Calculated properties

Cl6I2Na3U (space group C2/m, No. 12) by r2SCAN+U => nearest-neighbour bond length d(U–Cl) 2.54 Å, nearest-neighbour bond length d(Na–I) 2.99 Å
Cu4Au3Ge (space group P4/mmm) by r²SCAN => 450 nm reflectance 56 %, 550 nm reflectance 67 %, 633 nm reflectance 76 %, 650 nm reflectance 78 %
Ca5Mg2Sr5 (space group C2/m, No. 12) by r²SCAN => resistivity–mean free path product along the worst axis 28.5 ×10⁻¹⁶ Ω m²
MoSeS (space group P-3m1) by rev-vdW-DF2 => atomic volume 19 Å^3/atom
FeB-type PtY (space group Pnma, No. 62) by LDA => lattice parameter a 6.880 Å, unit-cell parameter b 4.443 Å, cell parameter along the c axis 5.455 Å
SbSe3Y (space group R3m, No. 160), (11-20) slab by r²SCAN (remark: perhaps lowered by a distortion) => surface formation energy 0.5 J/m^2
C2H6Hg (space group P21/c, No. 14), pressurized to 2 GPa by HLE17 => CBM effective mass 0.87 m0
O12Sr4Ta3V (space group Im-3m, No. 229) by r2SCAN+U => 450 nm reflectance 4 %, 550 nm reflectance 10 %, 633 nm reflectance 36 %, 650 nm reflectance 51 %
Ge–Sb–Se glass (35 at.% Ge, 35 at.% Sb and 30 at.% Se) by r2SCAN+rVV10 (remark: a learned potential made the glass) => mass per unit volume 5.39 g/cm3
Cl2KRb (space group Fm-3m, No. 225) by PET-MAD-S 1.6 (machine-learned potential) => lowest Γ-point phonon frequency excluding acoustic modes (imaginary reported as negative) 95.81 cm⁻¹
AgAuIn4 (space group P4/mmm, No. 123), (1 0 1) slab, 11.3-Å-thick slab by GGA-PBEsol => surface formation energy 0.7 J/m^2
nickel sulfate (NiSO4) (space group P21/m, No. 11) by r2SCAN+U+rVV10 shifted to the HSE06 gap => direct absorption onset at α = 1 μm⁻¹ 5.31 eV, calculated absorption threshold measured from the band-gap energy 0.17 eV, direct absorption onset at α = 10 μm⁻¹ 5.46 eV, α_direct at λ = 589 nm 0.00 per μm, ideal PCE at 0.5 μm absorber thickness (direct transitions only) 0.0 %
Pd3V2 (space group I4/mmm, No. 139) by BEEF-vdW => lowest Γ-point phonon frequency excluding acoustic modes (imaginary reported as negative) 88.32 cm⁻¹
CaF2 (space group Fm-3m), S on F's site, in the growth that favours it most by r2SCAN with HSE06 band edges (remark: further charges may be stable) => defect formation energy E^f for a mid-gap Fermi level 3.68 eV
Cs3CaIn3I8 (space group R-3m) by r2SCAN+rVV10 => mean Cs Bader volume 40.8 Å3, mean Ca Bader volume 15.0 Å3, mean In Bader volume 33.5 Å3, mean I Bader volume 55.2 Å3
bismuth stannate (Bi2Sn2O7) (space group P212121, No. 19) by r2SCANh => formation energy per atom -1.6 eV per atom
Ag2Al7CaLa2 (space group R-3m, No. 166) by r²SCAN (remark: metallic, and in good metals electrons carry most of the heat) => K/G 1.61, longitudinal sound velocity vL 5.31 km/s, transverse sound velocity 3.10 km/s, average sound velocity 3.44 km/s, Debye temperature θD 372 K, theoretical minimum κL 0.84 W/(m·K)
La2N2S (space group C2/c, No. 15), hole carriers by r2SCAN + SOC (remark: The undoped crystal's own electrons and holes change the coefficient by 10 μV/K or more up to 10¹⁹ per cm³ at 900 K, and the second set's often at heavier doping and lower temperature too. Those values hang on the gap, and on giving electrons and holes the same relaxation time. r2SCAN usually makes a gap too narrow. HSE06 gives these bands a gap of 1.26 eV) => max. power factor/τ (T = 300 K) 24 ×10¹⁰ W/(m K² s), max. power factor/τ (T = 600 K) 50 ×10¹⁰ W/(m K² s), max. power factor/τ (T = 900 K) 74 ×10¹⁰ W/(m K² s)
strontium metatantalate (SrTa2O6) (space group C2/m, No. 12) by GLLB-SC (remark: doubtful) => hole eff. mass (directional harmonic avg.) 1.566 m0
NaHoS2(10-14) (R-3m)/NaCl(100) (Fm-3m) by r2SCAN+rVV10 with HSE06 band edges (remark: 4f levels left out) => VBO (film − the substrate) 2.57 eV, CBO (film − the substrate) -1.01 eV
MnMo (space group Pm-3m, No. 221), j: 1.0, double counting: fixed, bands: r2scan, kelvin: 600 by r2SCAN+DMFT at 600 K with J = 1 eV and a fixed double counting, paramagnetic => DMFT gap in the paramagnetic phase 0.0 eV, max. long-lived local moment mz (DMFT, PM phase) 1.59 μ_B, maximum root-mean-square z component of the instantaneous local moment in DMFT 2.53 μ_B
TiTaMo2 (space group P4mm), (110) surface, 8.9 Å film by r2SCAN+SOC => workfunction 4.6 eV
cubic gallium arsenide, As-site Bi (BiAs), at the chemical potential limit most favorable to the defect by r2SCAN with HSE06 band edges => defect formation energy E^f for a mid-gap Fermi level 0.55 eV
BaO8P2Te (space group R32, No. 155) by HSE06 => calculated direct gap Eg^dir 4.51 eV, calculated fundamental gap including spin–orbit effects 4.04 eV, calculated Eg^dir (with SOC) 4.16 eV
In2NiY6 (space group P-62m, No. 189) by r²SCAN => magnetic moment on the nickel atom 0.11 μ_B, magnetic moment on the indium atom -0.08 μ_B
ILuO4Sb2 (space group P4/mmm, No. 123) by r²SCAN => formation energy relative to the convex hull 19 meV atom⁻¹, cohesive energy 4.79 eV per atom, theoretical density 7.42 g/cm3, energy of formation including the spin-orbit interaction -2.017 eV per atom
CaNi2O4 (space group I41/amd) by r2SCAN+U => magnetic moment on the nickel atom 1.01 μ_B, magnetic moment on the oxygen atom -0.03 μ_B
Au2CuIn (space group Pmmn) by r²SCAN => Fermi-level DOS including spin-orbit effects 0.33 per eV per atom
Ga2Pt9Rh (space group P4/mmm, No. 123) by r²SCAN => density of states at the Fermi energy 0.98 per eV per atom
Na2AlScSe4 (space group P2/m) by r²SCAN => CBM effective mass 0.44 m0
AsNaTe2 (space group C2, No. 5) by HSE06 => calculated band gap Eg 1.0 eV
MnNi6Rh2 (space group C2/m, No. 12) by r²SCAN => magnetic moment on the manganese atom 3.56 μ_B, magnetic moment on the rhodium atom 0.63 μ_B